Simulation summary

| Crystal | Space group | Functional | Result |
|---|---|---|---|
| Cs2ZnPb | Cmcm | r2SCAN+rVV10 | unit cell volume (Z = 4) 693.9 Å³; volume per atom 43.37 Å³ |
| Zr3RhNi2Ga3 | P-62m | PBEsol | unit-cell volume 141.7 Å³; number of atoms in the cell 9 |
| Li4DyTm3S8 | R-3m | r2SCAN | unit cell volume (hexagonal axes, 48 atoms) 952.8 Å³ |
| Hf3ZrIn2C2 | P3m1 | PET-OMat-S (machine-learned potential) | conventional cell volume 143.7 Å³; number of formula units Z 1 |
| La4NiPt5Mn2Si8 | Fmm2 | HSE06 | unit-cell volume 1444 Å³; number of formula units Z 4; volume per atom 18.05 Å³ |
| V2CH | P3m1 | r2SCAN | volume of the conventional unit cell 34.76 Å³; number of atoms in the cell 4; volume per atom 8.690 Å³ |
| PbSbO2Br | P21/m | HSE06 | unit cell volume 232.1 Å³; number of formula units Z 2 |
| InGa2AsNSb | P1 | r2SCAN | unit cell volume 257.8 Å³; number of formula units Z 2 |
| Y6Sb3As2Te | C2/m | r2SCAN+rVV10 | cell volume 664.3 Å³; number of atoms in the cell 24 |
| RhNiCuAl3 | Amm2 | PBEsol | cell volume V (12 atoms) 156.0 Å³; volume per atom 13.00 Å³ |
| HfNb3Si2C6 | P3m1 | r2SCAN | cell volume (12 atoms) 158.4 Å³ |
| lithium yttrium fluoride (LiYF4) | I41/a | HSEsol | cell volume 279.6 Å³; number of atoms in the cell 24 |
| BaCaCdAs2 | Cmc21 | PBEsol | unit cell volume (Z = 4) 547.7 Å³; volume per atom 27.39 Å³ |
| TiSi4C5 | R3m | GFN1-xTB (tight binding) | unit-cell volume (hexagonal axes, 30 atoms) 338.1 Å³; volume per atom 11.27 Å³ |
| CsNa2Bi | Fm-3m | PET-OMat-S (machine-learned potential) | cell volume (Z = 4) 572.7 Å³; volume per atom 35.79 Å³ |
| ScPdIn2 | C2/m | r2SCAN | unit cell volume 323.5 Å³; number of atoms in the cell 16 |
| AgRu | R-3m | vdW-DF2 | unit-cell volume (hexagonal axes, Z = 3) 102.8 Å³ |
| LaCoSi3 | I4mm | r2SCAN | volume of the unit cell 167.4 Å³; number of atoms in the cell 10 |
| WPt5 | Cmmm | EAM (force field) | volume of the unit cell (12 atoms) 186.5 Å³; volume per atom 15.54 Å³ |
| Fe3Se4 | C2/m | r2SCAN | cell volume V (Z = 2) 287.8 Å³; volume per atom 20.56 Å³ |
| Hf2TiO5 | Pnma | r2SCAN+U | unit-cell volume 414.4 Å³; number of atoms in the cell 32 |
| PbCrOsO6 | P312 | r2SCAN | volume of the conventional unit cell 118.4 Å³; number of atoms in the cell 9 |
| HfNbSi2P2 | P4mm | r2SCAN | unit cell volume 95.46 Å³; number of formula units Z 1 |
| hexagonal close-packed tantalum metal | - | PBE | unit cell volume 37.46 Å³; number of atoms in the cell 2 |